{"formula": "tetragonal ZnSr₄Ba", "sg": "P4/mmm", "xc": "DFT (r2SCAN)", "worst-axis resistivity scaling figure of merit ρ_0 × λ [×10⁻¹⁶ Ω m²]": 78.4, "charge-current spin polarization P_j [%]": -4}
{"formula": "Ni(111) on Ta2O5(110) (B-type pentoxide structure)", "xc": "r2SCAN+rVV10", "remark": "this method failed a lab check: a work of adhesion's change between two substrates", "work of separation W_sep [J m⁻²]": 1.41, "W_adh (upper limit 2 × metal surface energy) [J m⁻²]": 1.41, "wetting angle [°]": 115}
{"formula": "Ba3In2P4", "sg": "C2/c", "xc": "r2SCAN+rVV10", "aa component of the lattice thermal conductivity tensor at room temperature (BTE with r2SCAN force constants) [W/(m K)]": 1.70, "b-axis κ_l at room temperature obtained by solving the BTE with the r²SCAN functional [W/(m K)]": 1.61, "κ_ph ∥ c (300 K, BTE, r2SCAN) [W/(m K)]": 1.44, "κ-weighted median phonon MFP (r2SCAN, BTE, 300 K) [nm]": 47.3, "lattice contribution to the thermal conductivity at room temperature (directional average, single isotope per element, r2SCAN + BTE) [W/(m K)]": 1.59, "relative weight of four-phonon processes in the scattering of heat-conducting phonons at room temperature (r2SCAN Boltzmann transport) [%]": 11.6}
{"formula": "NbPd3", "sg": "P63/mmc", "xc": "WC", "average DOS within approximately ±0.2 eV of the Fermi level [states/eV per atom]": 0.574}
{"formula": "In2C3P6", "sg": "Cmmm", "xc": "DFT (r2SCAN)", "bulk modulus K [GPa]": 28}
{"formula": "monoclinic Sn₃BiS₆", "sg": "P2₁/m", "xc": "r2SCAN+rVV10", "calculated band gap E_g [eV]": 0.00}
{"formula": "monoclinic Al₂Cu₄Mg₃", "sg": "C2/m", "xc": "DFT (r2SCAN)", "λ_dip (reflectance) [nm]": 460, "reflectivity at the bottom of the spectral dip [%]": 55}
{"formula": "cubic Rh₇Hf₄Ge₆", "sg": "Im3̄m", "xc": "DFT (r2SCAN)", "heat of formation [eV/atom]": -0.87}